First-principles data

Formula & Symmetry & Theory & Remark & Result \\
\hline
intermetallic Pt2TiAl & P63/mmc & r2SCAN & - & unit cell volume 127.1 Å³; number of formula units Z 2 \\
ZrO2 & P42/nmc & PBE & - & unit cell volume 69.28 Å³; number of atoms in the cell 6 \\
lanthanum manganese cobalt silicide LaMnCoSi2 & P4/nmm & r2SCAN & - & unit cell volume 173.3 Å³; number of atoms in the cell 10 \\
Nb6Co7 μ phase & - & r2SCAN+rVV10 & - & unit cell volume (hexagonal axes, Z = 3) 535.9 Å³ \\
Fe2Co3Pt & Cmmm & PBEsol & - & unit cell volume 140.1 Å³; number of formula units Z 2 \\
V4I3Br5 & Cm & r2SCAN+rVV10 & not the ground state & unit cell volume 680.4 Å³; number of formula units Z 2 \\
NiSbP & P213 & PBE & - & unit cell volume (Z = 4) 203.2 Å³ \\
Si2ZrTiO8 & Cmm2 & HSE06 & - & unit cell volume 229.4 Å³; number of formula units Z 2 \\